With DFT-r2SCAN, we obtain for B6HfW2 (space group P63/mmc, no. 194) a net moment of 0.00 μB per atom.
With r2SCANh, we obtain for Lu2ZnHfO6 (space group Ibca) a net moment of 0.00 μB per atom.
With r2SCAN+U, we obtain for manganese dioxide (space group C2/m, no. 12) (remark: the magnetic order is undecided) a net moment of 0.75 μB per atom.
With DFT-r2SCAN, we obtain for BaCrF7V (space group C2, no. 5) a net moment of 0.00 μB per atom.
Calculations on Na2UO4 (space group Cmmm) with r2SCAN+rVV10 yield a net moment of 0.00 μB per atom.
Calculations on CaH2O4Si (space group Fdd2, no. 43) with r2SCAN+rVV10 yield a net moment of 0.00 μB per atom.
With DFT-r2SCAN, we obtain for MgRh2Ti (space group Fm-3m, no. 225) a net moment of 0.00 μB per atom.
With DFT-PBE, we obtain for Ti2FeBe (space group Fm-3m) a net moment of 0.03 μB per atom.
With r2SCAN+rVV10, we obtain for Ag2K2S4Si (space group Ibam, no. 72) a net moment of 0.00 μB per atom.
With DFT (LDA), we obtain for manganese phosphorus trisulfide (space group C2/m, no. 12) (ε_[100] = -3%, uniaxial) a net moment of 0.00 μB per atom.
Calculations on BiCaHf (space group P4/nmm, no. 129) with DFT-r2SCAN yield a net moment of 0.00 μB per atom.
Calculations on calcium carbonate (space group R32, no. 155) with DFT-r2SCAN yield a net moment of 0.00 μB per atom.
Calculations on Ga3In7Sn (space group I4mm, no. 107) with DFT-r2SCAN yield a net moment of 0.00 μB per atom.
With r2SCAN+rVV10, we obtain for LiPdPtZn (space group I4/mmm, no. 139) a net moment of 0.00 μB per atom.
With r2SCAN+rVV10, we obtain for In(OH)3 (space group P31m) a net moment of 0.00 μB per atom.
Calculations on Bi2ClISe2 (space group P21/m, no. 11) with r2SCAN+D3 yield a net moment of 0.00 μB per atom.
With r2SCAN+rVV10, we obtain for Mn2Br3Cl3 (space group R3) a net moment of 1.00 μB per atom.
Calculations on ZnTa2O6 (space group P21/c) with DFT-r2SCAN yield a net moment of 0.00 μB per atom.
Calculations on B2N2ThY (space group C2/m, no. 12) with DFT-r2SCAN yield a net moment of 0.00 μB per atom.
With rev-vdW-DF2, we obtain for titanium tritelluride (space group P63/mcm, no. 193) a net moment of 0.00 μB per atom.
Calculations on Cs3Au3P2 (space group Cmcm) with r2SCAN+rVV10 yield a net moment of 0.00 μB per atom.
With r2SCAN+U, we obtain for CoFe2O6Tc (space group Pna21, no. 33) a net moment of 0.40 μB per atom.
Calculations on BaSrAl2Si2 (space group Pmm2) with DFT-r2SCAN yield a net moment of 0.00 μB per atom.
With r2SCAN+U+rVV10, we obtain for F6GeMn (space group Fm-3m, no. 225) a net moment of 0.00 μB per atom.